SrZr(BO3)2 (space group R-3), at 300 K / r2SCAN / lattice thermal conductivity: 4.6 W/m·K / lattice thermal conductivity without isotope scattering: 4.7 W/m·K / lattice thermal conductivity at a grain size of 100 nm: 3.5 W/m·K / lattice thermal diffusivity: 2.1 mm²/s / ρc_v: 2.20 MJ/(m³ K) / anharmonic phonon linewidth as a percentage of phonon frequency (weighted by heat capacity): 2.3
N in place of As or P at the interface of In0.5Ga0.5P on GaAs(001), 1.56×10¹⁴ per cm² / HSE06 / segregation energy from bulk GaAs: -0.20 eV / segregation energy from bulk In0.5Ga0.5P: -0.01 eV / ΔE for solute transfer (bulk GaAs → bulk In0.5Ga0.5P): -0.19 eV / change in the band discontinuities ΔEv and ΔEc (In0.5Ga0.5P minus GaAs): 0.01 eV
Be2HgZnTeSe3 (space group Cm), +0.8% biaxial strain in the (001) plane / PBEsol / computed E_gap: 0.56 eV
Ag6RhBr12 (space group R-3) / r2SCAN+rVV10 / average Bader volume of Ag: 19.7 Å3 / average Bader volume of Rh: 14.4 Å3 / average Bader volume of Br: 30.4 Å3
ScTaRu2 (space group P4/mmm), (100) surface, ending in half a plane of Ru over ScTa / r2SCAN / displacement of surface ruthenium atoms away from the middle of the slab: -0.28 Å
AlAuAg (space group P-6m2) / r2SCAN / optical absorption per unit volume of a small spherical particle in water between 400 and 700 nm: 13 μm²/μm³ / optical absorption per unit volume of a small spherical particle in water between 700 and 1350 nm: 4.1 μm²/μm³
Ga3ZnZr4 (space group Pmm2) / r2SCAN / ħω_p: 3.76 eV / rms Fermi velocity ⟨v_F²⟩^(1/2): 4.12 ×10⁵ m/s / resistivity–mean free path product (ρλ): 14.7 ×10⁻¹⁶ Ω m² / minimum plasma energy ħω_p: 2.75 eV / maximum Drude plasma frequency: 5.11 eV / figure of merit ρλ along the optimal transport axis: 7.79 ×10⁻¹⁶ Ω m²
cubic zinc sulfide (110) with a tetragonal copper gallium diselenide (110) overlayer / r2SCAN+rVV10 with dielectric-dependent hybrid r2SCAN band edges / VBO (CuGaSe2 relative to ZnS): 1.66 eV
4H-silicon carbide (space group P63mc), (Ge(Si)–O(i)) defect complex / HSE06 / metastable trap level Et − Ev (-1/-2): 1.66 eV / metastable trap depth Ec − Et (-1/-2): 1.48 eV
GaTi3 (space group Pmmn) / r2SCAN / bulk modulus: 121 GPa
AgAl3V2O10 (space group R-3m) / r2SCAN+rVV10 / volume per atom: 11.3 Å³/atom
laurionite-type lead hydroxide bromide / r2SCAN / electron–LO-phonon coupling constant αe: 4.09 / electron polaron stabilization energy: 96 meV / average ħω_LO: 23 meV